{"formula": "LaY2As3", "sg": "No. 71", "xc": "r2SCAN+rVV10", "imaginary dielectric function ε_2 (interband only) at 3 eV": 9.3, "imaginary dielectric function ε_2 (interband only) at 5 eV": 9.1}
{"formula": "TiGa2", "sg": "No. 141", "xc": "r²SCAN", "imaginary dielectric function ε_2 (interband only) at 3 eV": 17, "imaginary dielectric function ε_2 (interband only) at 5 eV": 18}
{"formula": "Sr3AuN", "sg": "Pm-3m", "xc": "r2SCAN+rVV10", "imaginary dielectric function ε_2 (interband only) at 3 eV": 6.0, "imaginary dielectric function ε_2 (interband only) at 5 eV": 5.5}
{"formula": "Ca4PtAg2", "sg": "No. 166", "xc": "r²SCAN", "imaginary dielectric function ε_2 (interband only) at 0.5 eV": 74, "imaginary dielectric function ε_2 (interband only) at 0.75 eV": 88, "imaginary dielectric function ε_2 (interband only) at 1 eV": 35, "imaginary dielectric function ε_2 (interband only) at 1.25 eV": 21, "imaginary dielectric function ε_2 (interband only) at 1.5 eV": 10, "imaginary dielectric function ε_2 (interband only) at 2 eV": 6.8}
{"formula": "Ba4PdAg3", "sg": "No. 25", "xc": "r²SCAN", "imaginary dielectric function ε_2 (interband only) at 0.5 eV": 24, "imaginary dielectric function ε_2 (interband only) at 0.75 eV": 17, "imaginary dielectric function ε_2 (interband only) at 1 eV": 18, "imaginary dielectric function ε_2 (interband only) at 1.25 eV": 17, "imaginary dielectric function ε_2 (interband only) at 1.5 eV": 16, "imaginary dielectric function ε_2 (interband only) at 2 eV": 10}
{"formula": "LaPt4In4", "sg": "No. 194", "xc": "r²SCAN", "imaginary dielectric function ε_2 (interband only) at 0.5 eV": 68, "imaginary dielectric function ε_2 (interband only) at 0.75 eV": 43, "imaginary dielectric function ε_2 (interband only) at 1 eV": 34, "imaginary dielectric function ε_2 (interband only) at 1.25 eV": 25, "imaginary dielectric function ε_2 (interband only) at 1.5 eV": 23, "imaginary dielectric function ε_2 (interband only) at 2 eV": 12}
{"formula": "Bi2Cu2ScO4Se2", "sg": "No. 139", "xc": "r2SCAN+rVV10", "imaginary dielectric function ε_2 (interband only) at 3 eV": 4.9, "imaginary dielectric function ε_2 (interband only) at 5 eV": 7.3}
{"formula": "Sc2CuGe2", "sg": "No. 127", "xc": "r²SCAN", "imaginary dielectric function ε_2 (interband only) at 0.5 eV": 24, "imaginary dielectric function ε_2 (interband only) at 0.75 eV": 34, "imaginary dielectric function ε_2 (interband only) at 1 eV": 24, "imaginary dielectric function ε_2 (interband only) at 1.25 eV": 21, "imaginary dielectric function ε_2 (interband only) at 1.5 eV": 19, "imaginary dielectric function ε_2 (interband only) at 2 eV": 16}
{"formula": "HoAu4", "sg": "No. 87", "xc": "r²SCAN", "imaginary dielectric function ε_2 (interband only) at 3 eV": 10, "imaginary dielectric function ε_2 (interband only) at 5 eV": 7.8}
{"formula": "LaIrCuIn5", "sg": "No. 44", "xc": "r²SCAN", "imaginary dielectric function ε_2 (interband only) at 3 eV": 15, "imaginary dielectric function ε_2 (interband only) at 5 eV": 7.4}
{"formula": "LaYIr2Ga2", "sg": "No. 164", "xc": "r²SCAN", "imaginary dielectric function ε_2 (interband only) at 0.5 eV": 63, "imaginary dielectric function ε_2 (interband only) at 0.75 eV": 43, "imaginary dielectric function ε_2 (interband only) at 1 eV": 23, "imaginary dielectric function ε_2 (interband only) at 1.25 eV": 19, "imaginary dielectric function ε_2 (interband only) at 1.5 eV": 19, "imaginary dielectric function ε_2 (interband only) at 2 eV": 20}
{"formula": "La2Pt2Au3", "sg": "No. 12", "xc": "r²SCAN", "imaginary dielectric function ε_2 (interband only) at 0.5 eV": 51, "imaginary dielectric function ε_2 (interband only) at 0.75 eV": 34, "imaginary dielectric function ε_2 (interband only) at 1 eV": 28, "imaginary dielectric function ε_2 (interband only) at 1.25 eV": 20, "imaginary dielectric function ε_2 (interband only) at 1.5 eV": 19, "imaginary dielectric function ε_2 (interband only) at 2 eV": 13}
{"formula": "Zr8C3ON4", "sg": "R-3m", "xc": "r²SCAN", "imaginary dielectric function ε_2 (interband only) at 3 eV": 3.5, "imaginary dielectric function ε_2 (interband only) at 5 eV": 7.1}
{"formula": "Ca8PtAg2", "sg": "No. 12", "xc": "r²SCAN", "imaginary dielectric function ε_2 (interband only) at 3 eV": 3.3, "imaginary dielectric function ε_2 (interband only) at 5 eV": 3.5}
{"formula": "CeTcSi", "sg": "No. 62", "xc": "r²SCAN", "imaginary dielectric function ε_2 (interband only) at 0.5 eV": 46, "imaginary dielectric function ε_2 (interband only) at 0.75 eV": 39, "imaginary dielectric function ε_2 (interband only) at 1 eV": 40, "imaginary dielectric function ε_2 (interband only) at 1.25 eV": 40, "imaginary dielectric function ε_2 (interband only) at 1.5 eV": 39, "imaginary dielectric function ε_2 (interband only) at 2 eV": 24}
{"formula": "Ag3Bi4S8", "sg": "No. 12", "xc": "r²SCAN", "imaginary dielectric function ε_2 (interband only) at 3 eV": 16, "imaginary dielectric function ε_2 (interband only) at 5 eV": 8.7}
{"formula": "Pd3InSb2", "sg": "No. 63", "xc": "r²SCAN", "imaginary dielectric function ε_2 (interband only) at 0.5 eV": 96, "imaginary dielectric function ε_2 (interband only) at 0.75 eV": 51, "imaginary dielectric function ε_2 (interband only) at 1 eV": 39, "imaginary dielectric function ε_2 (interband only) at 1.25 eV": 32, "imaginary dielectric function ε_2 (interband only) at 1.5 eV": 23, "imaginary dielectric function ε_2 (interband only) at 2 eV": 15}
{"formula": "CeIr2B2", "sg": "No. 70", "xc": "r²SCAN", "imaginary dielectric function ε_2 (interband only) at 3 eV": 18, "imaginary dielectric function ε_2 (interband only) at 5 eV": 8.6}
{"formula": "LaNi4Al", "sg": "No. 65", "xc": "r²SCAN", "imaginary dielectric function ε_2 (interband only) at 0.5 eV": 100, "imaginary dielectric function ε_2 (interband only) at 0.75 eV": 59, "imaginary dielectric function ε_2 (interband only) at 1 eV": 48, "imaginary dielectric function ε_2 (interband only) at 1.25 eV": 38, "imaginary dielectric function ε_2 (interband only) at 1.5 eV": 29, "imaginary dielectric function ε_2 (interband only) at 2 eV": 18}
{"formula": "SrIrSi2", "sg": "No. 63", "xc": "r²SCAN", "imaginary dielectric function ε_2 (interband only) at 3 eV": 8.7, "imaginary dielectric function ε_2 (interband only) at 5 eV": 6.0}
{"formula": "Y3Ni4B4C3", "sg": "No. 139", "xc": "r²SCAN", "imaginary dielectric function ε_2 (interband only) at 3 eV": 11, "imaginary dielectric function ε_2 (interband only) at 5 eV": 5.6}
{"formula": "Ba2Pt6BSb", "sg": "No. 166", "xc": "r²SCAN", "imaginary dielectric function ε_2 (interband only) at 3 eV": 9.2, "imaginary dielectric function ε_2 (interband only) at 5 eV": 5.4}
{"formula": "Ba2Pd4AuIn3", "sg": "No. 115", "xc": "r²SCAN", "imaginary dielectric function ε_2 (interband only) at 3 eV": 7.4, "imaginary dielectric function ε_2 (interband only) at 5 eV": 4.0}
{"formula": "Pd3PtSe4", "sg": "P42/m", "xc": "r²SCAN", "imaginary dielectric function ε_2 (interband only) at 3 eV": 9.9, "imaginary dielectric function ε_2 (interband only) at 5 eV": 7.5}
{"formula": "YCuZnGa2", "sg": "I-4m2", "xc": "r²SCAN", "imaginary dielectric function ε_2 (interband only) at 3 eV": 11, "imaginary dielectric function ε_2 (interband only) at 5 eV": 10}
{"formula": "ZrTa2P", "sg": "No. 63", "xc": "r²SCAN", "imaginary dielectric function ε_2 (interband only) at 3 eV": 16, "imaginary dielectric function ε_2 (interband only) at 5 eV": 12}
{"formula": "ScNi3Zn2", "sg": "No. 191", "xc": "r²SCAN", "imaginary dielectric function ε_2 (interband only) at 3 eV": 13, "imaginary dielectric function ε_2 (interband only) at 5 eV": 4.5}
{"formula": "Sr3Cu4Ga4", "sg": "Immm", "xc": "r²SCAN", "imaginary dielectric function ε_2 (interband only) at 3 eV": 4.6, "imaginary dielectric function ε_2 (interband only) at 5 eV": 4.5}
{"formula": "AuCu3-type PrSn3", "xc": "r²SCAN", "imaginary dielectric function ε_2 (interband only) at 0.5 eV": 90, "imaginary dielectric function ε_2 (interband only) at 0.75 eV": 38, "imaginary dielectric function ε_2 (interband only) at 1 eV": 39, "imaginary dielectric function ε_2 (interband only) at 1.25 eV": 42, "imaginary dielectric function ε_2 (interband only) at 1.5 eV": 35, "imaginary dielectric function ε_2 (interband only) at 2 eV": 21}
{"formula": "Y2SnSi2", "sg": "P4/mbm", "xc": "r²SCAN", "imaginary dielectric function ε_2 (interband only) at 3 eV": 19, "imaginary dielectric function ε_2 (interband only) at 5 eV": 9.7}
{"formula": "CoRhGaAl", "sg": "No. 216", "xc": "r²SCAN", "imaginary dielectric function ε_2 (interband only) at 3 eV": 9.8, "imaginary dielectric function ε_2 (interband only) at 5 eV": 6.5}
{"formula": "Y2MnInC", "sg": "No. 123", "xc": "r²SCAN", "imaginary dielectric function ε_2 (interband only) at 0.5 eV": 8.1, "imaginary dielectric function ε_2 (interband only) at 0.75 eV": 13, "imaginary dielectric function ε_2 (interband only) at 1 eV": 25, "imaginary dielectric function ε_2 (interband only) at 1.25 eV": 23, "imaginary dielectric function ε_2 (interband only) at 1.5 eV": 18, "imaginary dielectric function ε_2 (interband only) at 2 eV": 17}